{"formula": "amorphous S₅₃Si₂₀Te₂₇", "xc": "r2SCAN+rVV10", "remark": "a learned potential made the glass", "vibrational entropy at 300 K [k_B per atom]": 4.05, "zero-point energy [meV/atom]": 43.3}